* (001) ZrSe3 surface [P21/m], terminated by 2 Se, with Zr beneath, from the bulk band edges: r2SCAN+rVV10 surface ionization energy 5.60 eV
* Ni3CoSe4 [P-43m], biaxially strained by -1% in the (110) plane: DFT-LDA density of electronic states g(E) within roughly 0.2 eV on either side of the Fermi level 0.848 states/eV per atom, electron spin polarization in an energy window around EF 18.29 %, highest spin moment of any atom 0.756 μ_B, magnetocrystalline anisotropy energy E_MCA (positive favors an easy axis) 0.001 meV/atom, magnetocrystalline anisotropy energy density (positive for an easy axis) 0.005 MJ/m³, μ_orb of the most magnetic element 0.030 μ_B